DFT results

PET-OMAD-S (machine-learned potential) predicts that PtPdZn₂ [Pmmm, no. 47] has a volume of the unit cell (Z = 1) of 55.32 Å³ and a volume per atom of 13.83 Å³.
r2SCAN predicts that Zn₃WN₄ [P4̄3m, no. 215] has a volume of the unit cell of 96.88 Å³ and a number of atoms in the cell of 8.
OFR2 gives ThCu2Sb2 [P-3m1] a unit cell volume of 114.8 Å³ and a number of formula units Z of 1.
r2SCAN+D3 gives Ba₂YGaTe₅ [Cmc2₁, no. 36] a unit-cell volume of 1276 Å³ and a number of atoms in the cell of 36.
r2SCAN gives LaGdAu₂ [Fm3̄m, no. 225] a volume of the conventional unit cell of 405.1 Å³ and a number of formula units Z of 4.
HSE06 predicts that CdCN2 [R-3m] has a cell volume (hexagonal axes) of 161.1 Å³ and a number of formula units Z of 3.
LDA gives ZrTiSi4 [Pmmn] a volume of the conventional unit cell of 178.9 Å³ and a number of atoms in the cell of 12.
PET-MAD-S 1.6 (machine-learned potential) predicts that Ta₂NbSi₆ [C222, no. 21] has a unit cell volume (18 atoms) of 257.7 Å³.